First-principles data

Task: estimate the r2SCAN with HSE06 band edges result for Si on O's site in Dy2O3 (space group Ia-3) (in the growth that favours it most).
Answer: formation energy at the VBM for charge state +4 -9.81 eV, formation energy at the VBM for charge state +3 -6.59 eV, formation energy at the VBM for charge state +1 0.70 eV, formation energy at the VBM for charge state 0 4.04 eV, formation energy at the VBM for charge state -1 8.81 eV and formation energy at the VBM for charge state -2 13.57 eV

Task: estimate the r2SCAN with HSE06 band edges result for the point defect N_O in BaPdS2O8 (space group C2/m) (8j site at (0.0, 0.26, 0.31), most favorable growth conditions for the defect).
Answer: formation energy at the VBM for charge state 0 3.28 eV and formation energy at the VBM for charge state -1 5.79 eV